DFT results

Formula & Symmetry & Functional & Result \\
\hline
trigonal MgZnO$_2$ & P3m1, No. 156 & MACE-MPA-0 (machine-learned potential) & unit cell volume (16 atoms) 196.3 Å³; volume per atom 12.27 Å³ \\
tetragonal SnGe$_6$Si & I$\bar{4}$, No. 82 & SevenNet-0 (machine-learned potential) & unit cell volume 393.5 Å³; number of formula units Z 2 \\
ZnAl2SnN4 & I-4 & r²SCANh & unit cell volume 187.7 Å³; number of atoms in the cell 16 \\
tetragonal SnPbSi$_6$ & P$\bar{4}$2m, No. 111 & LDA & unit cell volume (Z = 1) 185.2 Å³; volume per atom 23.15 Å³ \\
monoclinic Y$_2$SiTe & C2/m, No. 12 & r²SCAN & unit cell volume (Z = 2) 218.1 Å³ \\
trigonal AsP$_2$S$_6$ & P$\bar{3}$1m, No. 162 & r²SCAN+D3(BJ) & unit cell volume 169.5 Å³; number of atoms in the cell 9 \\
Sc3YAlN5 & I4mm & LDA & unit cell volume (20 atoms) 222.8 Å³ \\
orthorhombic AgAlSe$_2$ & Ama2, No. 40 & r²SCAN & unit cell volume (32 atoms) 794.0 Å³ \\
monoclinic Al$_2$SnO$_5$ & C2/c, No. 15 & r²SCAN & unit cell volume 311.4 Å³; number of formula units Z 4 \\
Cd8O2SeS5 & Pm & HSE & unit cell volume (Z = 1) 373.1 Å³; volume per atom 23.32 Å³ \\
monoclinic Li$_2$CrInO$_4$ & C2/m, No. 12 & GGA-PBEsol & unit cell volume 157.0 Å³; number of formula units Z 2 \\
chalcopyrite CuAlSe2 & I-42d & r²SCAN+rVV10 & unit cell volume 341.8 Å³; number of atoms in the cell 16 \\
W2PN3 & Cm & PET-OMat-S (machine-learned potential) & unit cell volume (12 atoms) 134.5 Å³ \\
orthorhombic Ti$_5$Ru & Cmmm, No. 65 & r²SCAN & unit cell volume 195.0 Å³; number of atoms in the cell 12 \\
fcc Cu & - & GFN1-xTB (tight binding) & unit cell volume (4 atoms) 55.92 Å³ \\
InGaSb2 & P3m1 & GGA-PBEsol & unit cell volume 125.8 Å³; number of formula units Z 1 \\
Ga5P4Sb & Cm & GGA-PBEsol & unit cell volume 431.3 Å³; number of atoms in the cell 20 \\
trigonal Rb$_3$NaW$_2$O$_8$ & P$\bar{3}$m1, No. 164 & r²SCAN & unit cell volume (14 atoms) 258.7 Å³ \\
orthorhombic Rb$_4$ICl$_7$ & Amm2, No. 38 & LDA & unit cell volume (24 atoms) 810.8 Å³ \\
C8H6N2O4 & C2221 & r²SCAN+rVV10 & unit cell volume (80 atoms) 744.8 Å³ \\
KInSe2 & C2/c & r²SCAN+rVV10 & unit cell volume 2000 Å³; number of formula units Z 16 \\
ε-ZrH$_2$ & I4/mmm, No. 139 & GGA-PBEsol & unit cell volume (6 atoms) 53.58 Å³; volume per atom 8.930 Å³ \\
tetragonal YZrBi & I4/mmm, No. 139 & r²SCAN+rVV10 & unit cell volume (12 atoms) 315.2 Å³; volume per atom 26.27 Å³ \\
calcite (CaCO$_3$) & - & optB88-vdW & unit cell volume (hexagonal axes, 30 atoms) 368.1 Å³ \\